Computed values

According to an estimate of the branch point (r²SCAN), BaZnOS (barium zinc oxysulfide) (Cmcm) has a branch-point energy relative to the valence band maximum of 1.60 eV.